Computed values

| Crystal | Symmetry | Functional | AFQMC atomization energy per atom [eV atom⁻¹] | Proportion of the cohesion energy arising from correlation effects [%] |
|---|---|---|---|---|
| MgIn2N2 | R-3m | AFQMC on cohesion (with the RPA's size correction) | 3.648 | 56 |
| SrSiF6 | R-3m | AFQMC on cohesion (with the RPA's size correction) | 5.25 | 25.5 |